| Compound | Space group | System | Theory | Remark | Computed gap between filled and empty levels [eV] |
|---|---|---|---|---|---|
| hexagonal MoSe₄W | P-6m2, No. 187 | neutral V_W, 24-atom cell | rev-vdW-DF2 | doubtful: the moment doesn't fit the electron count, so bands are partly filled on this k-mesh | 0.000 |
| W2SSe3 | P3m1 | Br substituting for Se (site 1 of 3), 1 in 12 | PBE+D3(BJ) | - | 0.000 |
| trigonal GeS₄Se₄Sn₃ | P-3m1, No. 164 | neutral Geᵢ, 36-atom cell | HSE06 | - | 0.000 |
| hexagonal MoSSe | P-6m2, No. 187 | neutral V_S, 24-atom cell | r2SCAN+D3(BJ) | - | 0.089 |
| t-selenium | - | Br_Se, 1 in 27 | PBEsol | - | 0.000 |
| monoclinic AlN₅Sc₃Y | Cm, No. 8 | - | PBEsol | - | 0.156 |
| trigonal Al₃As₅Ga₃Sb | P3m1, No. 156 | - | PBE+D3 | - | 0.033 |
| monoclinic AsIn₃P₂ | Cm, No. 8 | Ru_In (site 4 of 6), 16.7% Ru | rSCAN | - | 0.000 |